Ti8CN7 in Fm-3m, no spin
functional: DFT-r2SCAN
density: 5.35 g/cm³
cohesive energy: 6.75 eV/atom
states at Fermi level: 0.381 per eV per atom

ScZrTi2P2 in I4mm
functional: DFT-r2SCAN
electrons per atom (filled shells, P 3p): 3.9
band centre from the Fermi level (filled shells, P 3p): -4.01 eV

cubic CrAsTe in P213, (001) surface plane, 9.4 Å film
functional: DFT-PBEsol
surface ionization energy: 4.77 eV

trigonal AcMgAgSb2 in P3m1, (01-11) surface plane
functional: r²SCAN+rVV10
remark: may be polar
surface energy: 0.57 J/m2

cubic LaCu6Ta4Tc4O24 in P23
functional: r²SCAN+U
formation energy: -2.12 eV/atom

Bi2TeS2 in R3m, self-trapped electron
functional: r²SCAN+rVV10
remark: no self-trapped carrier was found
trapping energy: 0.00 eV

triclinic Na3CoO3 in P-1
functional: r²SCAN+U shifted to the HSE06 gap
refractive index at long wavelengths: 1.75
electronic permittivity: 3.07
refractive index at 589 nm: 1.81
birefringence at long wavelengths: 0.190
birefringence at 589 nm: 0.226
Abbe number: 15

lead vanadate fluorapatite (Pb5V3O12F)
functional: DFT-r2SCAN
field gradient Vzz (V): -1.98 ×10²¹ V/m²
field gradient's asymmetry (V): 0.57
quadrupole coupling size (V): 2.49 MHz
highest NQR line (V): 0.515 MHz
field gradient Vzz (F): -3.52 ×10²¹ V/m²
field gradient's asymmetry (F): 0.00

orthorhombic La4PdSn3 in Pmm2
functional: DFT-r2SCAN
nearest neighbours (Pd–Sn): 2.92 Å
nearest neighbours (Sn–Sn): 3.06 Å
nearest neighbours (La–Pd): 3.16 Å
nearest neighbours (La–Sn): 3.29 Å

hexagonal InTe in P-6m2
functional: r²SCAN and r²SCAN+rVV10
remark: signs depend on the cell's orientation
electrons' part of the Pockels coefficient (r22): 3.39 pm/V

orthorhombic Sr2ZnAsP in Cmc21
functional: r²SCAN+rVV10
electron density of states mass: 0.22 m_e
effective density of conduction states at 300 K: 2.5e+18 per cm³
distance to the next conduction band: 0.63 eV
hole mass: 0.43 m_e
hole density of states mass: 0.53 m_e
effective density of valence states at 300 K: 9.7e+18 per cm³

rhombohedral ZnInPS in R3m
functional: DFT (LDA)
theoretical smallest direct gap: 0.559 eV

I4/m Nb21S8 (110) deposited on Pnnm Pd2B (010), fit 2
functional: r²SCAN+rVV10
work of separation: 4.11 J/m²
shortest distance across: 2.23 Å
contact potential: -1.02 eV

BaMgPbAs2 in R-3m
functional: DFT-HSE06
theoretical band gap: 0.40 eV

orthorhombic Zn(AsF6)F in Imma, hole carriers
functional: HSE06 + SOC
Seebeck coefficient at 600 K (doping 1e+18 per cm³): 711 μV/K
Seebeck coefficient at 600 K (doping 1e+19 per cm³): 513 μV/K
Seebeck coefficient at 600 K (doping 1e+20 per cm³): 316 μV/K
Seebeck coefficient at 600 K (doping 1e+21 per cm³): 133 μV/K

tetragonal NdCoGa5 in P4/mmm
functional: r²SCAN with the coupling to phonons
Sommerfeld coefficient γ in r2SCAN, with any correction for spin-orbit coupling: 5.73 mJ/(mol K²)

monolayer InSe on Rh(110)
functional: r²SCAN+rVV10
remark: the sheet didn't stay whole
unrelaxed work of separation: 2.03 J/m²
spacing: 2.01 Å
work function of the contact: 4.56 eV

cubic HfCuRhIn in F-43m
functional: DFT-r2SCAN
lowest optical phonon at the zone centre (negative if imaginary): 105.0 cm⁻¹
electron-phonon coupling constant λ: 0.557
electrons' mean free path at 300 K: 3.425 nm

In0.9375Ga0.0625As/GaAs0.125Sb0.875 interface on GaSb(001)
functional: HSE06 + SOC
electron barrier from the first layer into the second: 0.714 eV
hole barrier from the first layer into the second: -0.517 eV
theoretical first layer's gap: 0.241 eV
theoretical second layer's gap: 0.438 eV

tetragonal BaZn2SnBi in P4/nmm
functional: r²SCAN+rVV10
elastic constant (C11): 79.4 GPa
elastic constant (C12): 43.6 GPa
elastic constant (C13): 32.7 GPa
elastic constant (C33): 84.7 GPa
elastic constant (C44): 34.6 GPa
elastic constant (C66): 23.6 GPa

wolframite-type MgMoO4 in P2/c, n-type conduction
functional: HSE06 + SOC
Seebeck coefficient at 600 K (doping 1e+18 per cm³): -688 μV/K
Seebeck coefficient at 600 K (doping 1e+19 per cm³): -490 μV/K
Seebeck coefficient at 600 K (doping 1e+20 per cm³): -296 μV/K
Seebeck coefficient at 600 K (doping 1e+21 per cm³): -133 μV/K

orthorhombic Y6C4Te in Cmcm
functional: DFT-r2SCAN
band centre from the Fermi level (filled shells, Te 5p): -3.95 eV

pseudowollastonite-type BaGeO3
functional: DFT-HSE06
formation energy: -2.38 eV/atom

orthorhombic Sc2GeSb in Cmcm
functional: DFT-r2SCAN
electrons per atom (filled shells, Sb 5s): 1.6
band centre from the Fermi level (filled shells, Sb 5s): -9.49 eV
electrons per atom (filled shells, Sb 5p): 3.9
band centre from the Fermi level (filled shells, Sb 5p): -2.63 eV